Calculated properties

At the r²SCAN+rVV10 level, tetragonal CsGdSe4 (P4/nbm) shows a density of states effective mass for electrons of 2.1 mₑ, an electron effective density of states (Nc) at 300 K of 7.5e+19 per cm³, an energy offset of the next same-spin conduction band of 0.25 eV, a hole effective mass mp* of 0.53 mₑ, a hole density-of-states effective mass of 1.2 mₑ and a hole effective density of states (Nv) at 300 K of 3.5e+19 per cm³.
At the r²SCAN+rVV10 level, monoclinic C6H5OF (P21) shows a density of states effective mass for electrons of 4.3 mₑ, an electron effective density of states (Nc) at 300 K of 2.3e+20 per cm³, an energy distance from the lowest conduction band to the next of 0.07 eV, a hole effective mass mp* of 8.3 mₑ, a hole density-of-states effective mass of 11 mₑ and a hole effective density of states (Nv) at 300 K of 9.6e+20 per cm³.
At the r²SCAN+rVV10 level, tetragonal KTlCl4 (I41/a) shows a density of states effective mass for electrons of 0.70 mₑ, an electron effective density of states (Nc) at 300 K of 1.5e+19 per cm³, an energy distance from the lowest conduction band to the next of 0.70 eV, a hole effective mass mp* of 6.2 mₑ, a hole density-of-states effective mass of 12 mₑ and a hole effective density of states (Nv) at 300 K of 1.1e+21 per cm³.
According to r2SCAN, orthorhombic Ag2AuSbS4 (Pmn21) has a density of states effective mass for electrons of 0.36 mₑ, an electron effective density of states (Nc) at 300 K of 5.4e+18 per cm³, an energy distance from the lowest conduction band to the next of 0.16 eV, a hole effective mass mp* of 1.2 mₑ, a hole density-of-states effective mass of 3.1 mₑ and a hole effective density of states (Nv) at 300 K of 1.3e+20 per cm³.
At the r²SCAN+rVV10 level, Ta3SBr4Cl3 (P3m1) shows a density of states effective mass for electrons of 5.4 mₑ, an electron effective density of states (Nc) at 300 K of 3.2e+20 per cm³, an energy distance from the lowest conduction band to the next of 0.96 eV, a hole effective mass mp* of 8.0 mₑ, a hole density-of-states effective mass of 11 mₑ and a hole effective density of states (Nv) at 300 K of 9.6e+20 per cm³.
According to r²SCAN+U, Ca3Co2Si4O14 (C2/c) has a density of states effective mass for electrons of 6.8 mₑ, an electron effective density of states (Nc) at 300 K of 4.4e+20 per cm³, an energy offset of the next same-spin conduction band of 0.18 eV, a ΔE from CBM to opposite-spin CBM of 0.14 eV, a hole effective mass mp* of 6.5 mₑ and a hole density-of-states effective mass of 6.2 mₑ.
At the r²SCAN+rVV10 level, monoclinic AgSeS2O8 (C2/m) shows a density of states effective mass for electrons of 8.3 mₑ, an electron effective density of states (Nc) at 300 K of 6e+20 per cm³, an energy offset of the next same-spin conduction band of 1.96 eV, a hole effective mass mp* of 2.6 mₑ, a hole density-of-states effective mass of 4.2 mₑ and a hole effective density of states (Nv) at 300 K of 2.1e+20 per cm³.
According to r2SCAN, orthorhombic La2Nb3O8S2 (Pnnm) has a density of states effective mass for electrons of 1.9 mₑ, an electron effective density of states (Nc) at 300 K of 6.4e+19 per cm³, an energy distance from the lowest conduction band to the next of 0.00 eV, a hole effective mass mp* of 11 mₑ, a hole density-of-states effective mass of 11 mₑ and a hole effective density of states (Nv) at 300 K of 9e+20 per cm³.
At the r²SCAN+U level, orthorhombic Rb2UF6 (Immm) shows a density of states effective mass for electrons of 14 mₑ, an electron effective density of states (Nc) at 300 K of 1.3e+21 per cm³, an energy offset of the next same-spin conduction band of 0.01 eV, a ΔE from CBM to opposite-spin CBM of 0.94 eV, a hole effective mass mp* of 21 mₑ and a hole density-of-states effective mass of 12 mₑ.
According to r²SCAN+rVV10, orthorhombic Ba2SnBi2 (Cmc21) has a density of states effective mass for electrons of 0.98 mₑ, an electron effective density of states (Nc) at 300 K of 2.4e+19 per cm³, an energy distance from the lowest conduction band to the next of 0.00 eV, a hole effective mass mp* of 0.22 mₑ, a hole density-of-states effective mass of 0.42 mₑ and a hole effective density of states (Nv) at 300 K of 6.9e+18 per cm³.
At the r2SCAN level, NaLi2Mg2SbO6 (C2/m) shows a density of states effective mass for electrons of 0.47 mₑ, an electron effective density of states (Nc) at 300 K of 8.2e+18 per cm³, an energy distance from the lowest conduction band to the next of 3.46 eV, a hole effective mass mp* of 4.0 mₑ, a hole density-of-states effective mass of 12 mₑ and a hole effective density of states (Nv) at 300 K of 1e+21 per cm³.
According to r²SCAN+rVV10, monoclinic Cs2TaNiSe4 (C2/c) has a density of states effective mass for electrons of 12 mₑ, an electron effective density of states (Nc) at 300 K of 9.8e+20 per cm³, an energy offset of the next same-spin conduction band of 0.00 eV, a ΔE from CBM to opposite-spin CBM of 1.05 eV, a hole effective mass mp* of 7.0 mₑ and a hole density-of-states effective mass of 6.0 mₑ.
At the r²SCAN+rVV10 level, monoclinic NiSiSe3 (C2/m) shows a density of states effective mass for electrons of 1.1 mₑ, an electron effective density of states (Nc) at 300 K of 2.7e+19 per cm³, an energy distance from the lowest conduction band to the next of 0.20 eV, a hole effective mass mp* of 3.2 mₑ, a hole density-of-states effective mass of 6.1 mₑ and a hole effective density of states (Nv) at 300 K of 3.8e+20 per cm³.
At the r2SCAN level, SrFeN2 (P-1) shows a density of states effective mass for electrons of 4.8 mₑ, an electron effective density of states (Nc) at 300 K of 2.6e+20 per cm³, an energy offset of the next same-spin conduction band of 0.01 eV, a hole effective mass mp* of 4.4 mₑ, a hole density-of-states effective mass of 3.9 mₑ and a hole effective density of states (Nv) at 300 K of 1.9e+20 per cm³.
At the r²SCAN+rVV10 level, K3Ag3MgBr8 (R-3m) shows a density of states effective mass for electrons of 0.33 mₑ, an electron effective density of states (Nc) at 300 K of 4.7e+18 per cm³, an energy distance from the lowest conduction band to the next of 1.32 eV, a hole effective mass mp* of 2.6 mₑ, a hole density-of-states effective mass of 6.1 mₑ and a hole effective density of states (Nv) at 300 K of 3.7e+20 per cm³.
According to r2SCAN, triclinic YNb2O5N (P1) has a density of states effective mass for electrons of 7.3 mₑ, an electron effective density of states (Nc) at 300 K of 5e+20 per cm³, an energy distance from the lowest conduction band to the next of 0.02 eV, a hole effective mass mp* of 2.8 mₑ, a hole density-of-states effective mass of 6.3 mₑ and a hole effective density of states (Nv) at 300 K of 4e+20 per cm³.
According to r²SCAN+rVV10, monoclinic K3TlCe2Se6 (C2/m) has a density of states effective mass for electrons of 26 mₑ, an electron effective density of states (Nc) at 300 K of 3.3e+21 per cm³, an energy distance from the lowest conduction band to the next of 0.00 eV, a hole effective mass mp* of 4.1 mₑ, a hole density-of-states effective mass of 5.3 mₑ and a hole effective density of states (Nv) at 300 K of 3.1e+20 per cm³.
At the r²SCAN+rVV10 level, monoclinic Li2Sr2UTe5 (C2/m) shows a density of states effective mass for electrons of 6.1 mₑ, an electron effective density of states (Nc) at 300 K of 3.8e+20 per cm³, an energy offset of the next same-spin conduction band of 0.40 eV, a hole effective mass mp* of 0.96 mₑ, a hole density-of-states effective mass of 1.5 mₑ and a hole effective density of states (Nv) at 300 K of 4.7e+19 per cm³.
At the r²SCAN+rVV10 level, Rb3Tl3MgBr8 (R-3m) shows a density of states effective mass for electrons of 0.56 mₑ, an electron effective density of states (Nc) at 300 K of 1e+19 per cm³, an energy distance from the lowest conduction band to the next of 0.44 eV, a hole effective mass mp* of 1.5 mₑ, a hole density-of-states effective mass of 3.5 mₑ and a hole effective density of states (Nv) at 300 K of 1.7e+20 per cm³.
According to r²SCAN+rVV10, monoclinic CsCrP2Se6S (C2) has a density of states effective mass for electrons of 2.5 mₑ, an electron effective density of states (Nc) at 300 K of 1e+20 per cm³, an energy offset of the next same-spin conduction band of 0.03 eV, a hole effective mass mp* of 3.2 mₑ, a hole density-of-states effective mass of 3.8 mₑ and a hole effective density of states (Nv) at 300 K of 1.8e+20 per cm³.
At the r2SCAN level, Mg5CrSe6 (C2/m) shows a density of states effective mass for electrons of 4.1 mₑ, an electron effective density of states (Nc) at 300 K of 2.1e+20 per cm³, an energy offset of the next same-spin conduction band of 0.82 eV, a hole effective mass mp* of 1.5 mₑ, a hole density-of-states effective mass of 2.7 mₑ and a hole effective density of states (Nv) at 300 K of 1.1e+20 per cm³.
At the r2SCAN level, monoclinic Pb2PaVO6 (P21/c) shows a density of states effective mass for electrons of 4.4 mₑ, an electron effective density of states (Nc) at 300 K of 2.3e+20 per cm³, an energy offset of the next same-spin conduction band of 0.33 eV, a hole effective mass mp* of 15 mₑ, a hole density-of-states effective mass of 14 mₑ and a hole effective density of states (Nv) at 300 K of 1.4e+21 per cm³.
According to r2SCAN, Eu2ScSbO6 (Fm-3m) has a density of states effective mass for electrons of 1.1 mₑ, an electron effective density of states (Nc) at 300 K of 2.8e+19 per cm³, an energy offset of the next same-spin conduction band of 0.31 eV, a ΔE from CBM to opposite-spin CBM of 0.01 eV, a hole effective mass mp* of 28 mₑ and a hole density-of-states effective mass of 36 mₑ.
At the r2SCAN level, tetragonal ordered LiTa0.5Nb0.5O3 (P4mm) shows a density of states effective mass for electrons of 1.5 mₑ, an electron effective density of states (Nc) at 300 K of 4.4e+19 per cm³, an energy distance from the lowest conduction band to the next of 1.65 eV, a hole effective mass mp* of 1.8 mₑ, a hole density-of-states effective mass of 8.2 mₑ and a hole effective density of states (Nv) at 300 K of 5.9e+20 per cm³.
According to r2SCAN, monoclinic CsBr2F7 (P21/c) has a density of states effective mass for electrons of 13 mₑ, an electron effective density of states (Nc) at 300 K of 1.2e+21 per cm³, an energy distance from the lowest conduction band to the next of 0.00 eV, a hole effective mass mp* of 19 mₑ, a hole density-of-states effective mass of 11 mₑ and a hole effective density of states (Nv) at 300 K of 9.3e+20 per cm³.
According to r2SCAN, tetragonal CuAlGeSe4 (I-4) has a density of states effective mass for electrons of 0.72 mₑ, an electron effective density of states (Nc) at 300 K of 1.5e+19 per cm³, an energy distance from the lowest conduction band to the next of 1.07 eV, a hole effective mass mp* of 0.93 mₑ, a hole density-of-states effective mass of 2.8 mₑ and a hole effective density of states (Nv) at 300 K of 1.2e+20 per cm³.
At the r²SCAN+rVV10 level, rhombohedral K4NdAc3S8 (R-3m) shows a density of states effective mass for electrons of 0.67 mₑ, an electron effective density of states (Nc) at 300 K of 1.4e+19 per cm³, an energy distance from the lowest conduction band to the next of 0.07 eV, a hole effective mass mp* of 2.2 mₑ, a hole density-of-states effective mass of 3.5 mₑ and a hole effective density of states (Nv) at 300 K of 1.6e+20 per cm³.
According to r2SCAN, hexagonal La3CoWO6S3 (P63/m) has a density of states effective mass for electrons of 8.8 mₑ, an electron effective density of states (Nc) at 300 K of 6.5e+20 per cm³, an energy distance from the lowest conduction band to the next of 0.00 eV, a hole effective mass mp* of 13 mₑ, a hole density-of-states effective mass of 11 mₑ and a hole effective density of states (Nv) at 300 K of 8.7e+20 per cm³.
According to r²SCAN+rVV10, orthorhombic K7NbP4 (Pmn21) has a density of states effective mass for electrons of 6.6 mₑ, an electron effective density of states (Nc) at 300 K of 4.2e+20 per cm³, an energy distance from the lowest conduction band to the next of 0.00 eV, a hole effective mass mp* of 5.3 mₑ, a hole density-of-states effective mass of 5.9 mₑ and a hole effective density of states (Nv) at 300 K of 3.6e+20 per cm³.
At the r²SCAN+rVV10 level, monoclinic C36H36N2O3Zn (C2) shows a density of states effective mass for electrons of 15 mₑ, an electron effective density of states (Nc) at 300 K of 1.4e+21 per cm³, an energy distance from the lowest conduction band to the next of 0.03 eV, a hole effective mass mp* of 15 mₑ, a hole density-of-states effective mass of 8.3 mₑ and a hole effective density of states (Nv) at 300 K of 6e+20 per cm³.
At the r²SCAN+rVV10 level, monoclinic C14H10BrNO2 (Cc) shows a density of states effective mass for electrons of 11 mₑ, an electron effective density of states (Nc) at 300 K of 8.7e+20 per cm³, an energy distance from the lowest conduction band to the next of 0.00 eV, a hole effective mass mp* of 24 mₑ, a hole density-of-states effective mass of 15 mₑ and a hole effective density of states (Nv) at 300 K of 1.5e+21 per cm³.
According to r2SCAN, trigonal RbKPuF6 (P-31c) has a density of states effective mass for electrons of 26 mₑ, an electron effective density of states (Nc) at 300 K of 3.3e+21 per cm³, an energy offset of the next same-spin conduction band of 0.00 eV, a ΔE from CBM to opposite-spin CBM of 0.96 eV, a hole density-of-states effective mass of 24 mₑ and a hole effective density of states (Nv) at 300 K of 2.9e+21 per cm³.